Calculated properties

We ran r2SCAN on the (102) surface of BaCuSF (P4/nmm) (ending in CuF over Ba) and found that its height of occupied surface states above the valence-band maximum (VBM) is 0.19 eV and its isotropic part of the surface stress tensor (positive for tension) is 1.0 N/m.
When a (100)-oriented surface of tetragonal MgTe (magnesium telluride) (P4_2/mnm) (Mg termination above Te) is calculated with r2SCAN+rVV10, the height of occupied surface states above the valence-band maximum (VBM) is 0.15 eV and the isotropic part of the surface stress tensor (positive for tension) is 0.2 N/m.
We ran r2SCAN on scheelite lutetium niobate(112) (O termination above 2 O) and found that its height of occupied surface states above the valence-band maximum (VBM) is 0.25 eV and its isotropic part of the surface stress tensor (positive for tension) is 1.3 N/m.
We ran r2SCAN on monoclinic Bi3CuO6(110) (P2/m) (O termination above O and BiO) and found that its height of occupied surface states above the valence-band maximum (VBM) is 0.30 eV and its isotropic part of the surface stress tensor (positive for tension) is 0.0 N/m.